{"formula": "Pd2Ba3Sb4", "sg": "#12", "xc": "r2SCAN+rVV10", "formation energy [eV per atom]": -0.97}
{"formula": "SnCdRbCsCl6", "sg": "#146", "xc": "r2SCAN+rVV10", "formation energy [eV per atom]": -1.75}
{"formula": "C9H13NO2S", "sg": "#4", "xc": "r2SCAN+rVV10", "formation energy [eV per atom]": -0.23}
{"formula": "Ca2AgBiS4", "sg": "P2/m", "xc": "PET-MAD-S 1.6 (machine-learned potential)", "formation energy [eV per atom]": -1.36}
{"formula": "ordered Sr0.75Ca0.25ZrO3", "sg": "#111", "xc": "SevenNet-l3i5 (machine-learned potential)", "formation energy [eV per atom]": -3.22}
{"formula": "Ti4CdAg", "sg": "P4/mmm", "xc": "AM05", "formation energy [eV per atom]": -0.08}
{"formula": "Cr2Sc4Fe3Mn3O18", "sg": "#157", "xc": "r2SCAN+U", "formation energy [eV per atom]": -2.59}
{"formula": "bcc Fe", "sg": "#229", "xc": "r²SCAN", "formation energy [eV per atom]": 0.00}
{"formula": "TiPTe", "sg": "Immm", "xc": "WC", "remark": "doubtful: it includes the strain energy of another functional's geometry", "formation energy [eV per atom]": -0.81}
{"formula": "HfMgLi2Se4", "sg": "#10", "xc": "HSE", "formation energy [eV per atom]": -1.46}
{"formula": "Sn3Zn2Sr2", "sg": "#63", "xc": "r²SCAN", "formation energy [eV per atom]": -0.47}
{"formula": "alpha′-V2NaO5", "xc": "GGA-PBE", "formation energy [eV per atom]": -2.36}